formula, space group, system, functional, remark, calculated band gap [eV], measured
rhombohedral AlCuTi5C3, "R3m, No. 160", -, r2SCAN meta-GGA, -, 0.00, -
trigonal ZnPbTeO6, "P312, No. 149", -, r2SCAN meta-GGA, -, 1.12, -
cubic PbIrKH6, "F-43m, No. 216", -, r2SCAN meta-GGA, -, 2.47, -
monoclinic TaCoBa2Se6, "C2/m, No. 12", -, HSE06 hybrid DFT, -, 0.76, -
KVWCl6, P-6, -, r2SCAN+U+rVV10, -, 3.10, -
orthorhombic WY2O6, "P2_12_12_1, No. 19", -, HSE06 hybrid DFT, -, 5.01, -
hexagonal Ru3CaGe2, "P6/mmm, No. 191", -, r2SCAN meta-GGA, -, 0.00, -
B1 BaTe, -, pressurized to 1 GPa, HSE06@PBE, -, 2.09, -
orthorhombic SnCuAu2, "Pmm2, No. 25", -, DFT (PBEsol), -, 0.00, -
hexagonal La2O3, P-3m1, -1.2% uniaxial strain along [0001], DFT-LDA, -, 3.68, unstrained La2O3 (P-3m1): band gap = 5.7 eV
InP, -, "(001) plane strained biaxially by +2.4%, remaining dimensions unchanged", r2SCAN0, -, 1.99, unstrained InP (F-43m): band gap = 1.42 eV
rhombohedral perovskite CsGeBr3, -, -, DD-r2SCANH with spin-orbit coupling, -, 1.93, -
triclinic SnHg3F6, "P-1, No. 2", -, HSE06 hybrid DFT, -, 2.92, -
monoclinic Pd4BaSe6, "C2/m, No. 12", -, r2SCAN meta-GGA, -, 0.22, -
Re3BeAlSi4, P1, -, r2SCAN meta-GGA, -, 0.35, -
rhombohedral AlBe2LiC2, "R3m, No. 160", -, HSE06 hybrid DFT, -, 1.30, -
tetragonal MgF2, "I4_1/amd, No. 141", -, HSE06 hybrid DFT, -, 9.38, MgF2 (P42/mnm): optical gap = 11.8 eV (single crystal)
rhombohedral SiI3, "R-3, No. 148", -, HSE06 hybrid DFT, -, 3.77, -
rhombohedral Cd5LiO3F5, "R3m, No. 160", -, HSE06@PBE, -, 2.27, -
Pb2CdBr6, P-3, -, HSE06 hybrid DFT, -, 3.91, -
α-quartz SiO2, P3121, "+3.6% uniaxial strain along [0001], other dimensions held", HSE06@PBE, -, 7.56, "unstrained SiO2 (quartz, P3121): band gap = 9.0 eV (approximate)"
hexagonal Li3P, P63/mmc, "+1.5% biaxial strain in the (11-20) plane, other dimensions held", r2SCAN meta-GGA, -, 1.07, -
rhombohedral NaNCO, "R3m, No. 160", pressurized to 8 GPa, WC, -, 4.56, -
tetragonal ordered In0.5Al0.5Sb, "P-4m2, No. 115", -, GW (G0W0 from PBE), -, 1.09, -
TiCuSb, P63/mmc, -, r2SCAN meta-GGA, -, 0.00, -
rhombohedral ordered KO3Br0.5Cl0.5, "R3m, No. 160", -, PBE0, -, 6.64, -
cubic ordered HgTe0.75S0.25, "P-43m, No. 215", -, HSE06 hybrid DFT, -, 0.00, -
trigonal Cs3TlTe2O6, "P-3, No. 147", -, HSE06 hybrid DFT, -, 3.62, -
K2AuBi, Cmcm, -, r2SCAN+rVV10, -, 1.20, -
monoclinic HfSi3O8, "C2, No. 5", -, HSE06 hybrid DFT, -, 6.78, -
Si3NbN4, Pm-3m, -, DFT (PBEsol), -, 0.00, -
GaBP2, P3m1, -, PBEsol+D3(BJ), doubtful: the gap is so narrow that the bands may be crossed or inverted, 0.09, -